RbTaN2 (R-3m) by DFT (PBEsol) (remark: without LO-TO splitting) -> ω_max(Γ) 651 cm-1
V5Se4 (C2/m) by r2SCAN meta-GGA -> vanadium 3d density of states at the Fermi energy per eV per vanadium atom 0.035, selenium 4p density of states at the Fermi energy per eV per selenium atom 0.005
CoUSr2O6 (Fm-3m) by HSE06 hybrid DFT -> maximum atom-resolved spin moment 2.631 Bohr magnetons
Ca2Al5 (C2/m) by r2SCAN meta-GGA -> nearest-neighbour spacing d(Al–Al) 2.66 angstrom, minimum calcium–aluminum bond distance d_min 3.12 angstrom
C4H4CuN3O3 (Pnma) by r²SCAN+rVV10 -> m*_DOS,h 10 m_e, valence-band effective DOS at room temperature 8.2e+20 cm^-3, VB1–VB2 splitting 0.00 eV
Ni4Pt (I4/mmm) by r²SCAN+rVV10 -> enthalpy of formation 0.00 eV/atom
BiCmS3 (Pnma) by r2SCAN meta-GGA -> total moment μ_tot 0.00 μB per formula unit
olivine-type Ca2SiS4, silicon vacancy (VSi) by r²SCAN with HSE06 band edges (remark: further charges may be stable) -> luminescence band width at room temperature for capture of a hole by the defect with charge -2 0.53 eV
PbZnAg2Se4 (I-4) by DFT (PBEsol) -> minimum optical phonon frequency ω_min at the Γ point (imaginary modes negative) 27.49 cm-1, lattice thermal conductivity (κxx + κyy + κzz)/3 at room temperature 1.201 W m⁻¹ K⁻¹, in-plane (⊥ c) lattice thermal conductivity at room temperature 1.238 W m⁻¹ K⁻¹, κph ∥ c at room temperature 1.127 W m⁻¹ K⁻¹, lattice thermal conductivity (κxx + κyy + κzz)/3 at room temperature with one isotope per element 1.203 W m⁻¹ K⁻¹
Co7Sb2O12 (C2) by r²SCAN+U -> net spin moment 0.14 μ_B/atom
Ga2Se2S (I4_1md) by r²SCAN+rVV10 -> square root of the per-axis mean-square displacement (MSD) of Ga at 298 K 0.121 angstrom, square root of the per-axis mean-square displacement (MSD) of Se at 298 K 0.119 angstrom, square root of the per-axis mean-square displacement (MSD) of S at 298 K 0.176 angstrom
TaSn2Sc3Ca3O14 (P321), at p = 12 GPa by r2SCAN meta-GGA -> me* 0.60 m_e